Computed values

Calculations on Ca₂P₆O₁₇ (P2₁, no. 4) with r2SCAN+rVV10 yield a volume of the conventional unit cell (Z = 2) of 736.0 Å³ and a volume per atom of 14.72 Å³.

With r²SCAN, we obtain for K₂SnNbO₆ (Fm3̄m, no. 225) a volume of the conventional unit cell of 528.1 Å³, a number of formula units Z of 4 and a volume per atom of 13.20 Å³.

With r²SCAN, we obtain for L21 MnNi₂Sb a volume of the conventional unit cell of 219.5 Å³ and a number of atoms in the cell of 16.

With GGA-PBEsol, we obtain for BaPtO₂ (R3̄m, no. 166) a volume of the conventional unit cell (hexagonal axes) of 270.1 Å³ and a number of atoms in the cell of 12.

With GGA-PBEsol, we obtain for Rh₂CuAl₂ (P3m1, no. 156) a volume of the conventional unit cell of 73.76 Å³ and a number of atoms in the cell of 5.

With GGA-PBEsol, we obtain for SiO₂ (Pna2₁, no. 33) a volume of the conventional unit cell of 180.7 Å³ and a number of formula units Z of 4.

With MACE-MPA-0 (machine-learned potential), we obtain for BaRuIrGe₂ (F222, no. 22) a volume of the conventional unit cell of 436.3 Å³ and a number of atoms in the cell of 20.

Calculations on B2NP (P3m1) with PET-OMAD-S (machine-learned potential) yield a volume of the conventional unit cell of 34.71 Å³, a number of atoms in the cell of 4 and a volume per atom of 8.677 Å³.